Simulation summary

TaNbC [P31m, #157] / GAM / volume of the unit cell: 123.2 Å³ / number of atoms in the cell: 9 / volume per atom: 13.69 Å³
In2BiTe [I41/amd, #141] / r2SCAN+rVV10 / volume of the unit cell (16 atoms): 476.0 Å³ / volume per atom: 29.75 Å³
Sn2AlNbO6 [Pmm2, #25] / r2SCAN+rVV10 / volume of the unit cell (10 atoms): 124.9 Å³
Th2C3 [I-43d] / r2SCAN / volume of the unit cell (40 atoms): 629.6 Å³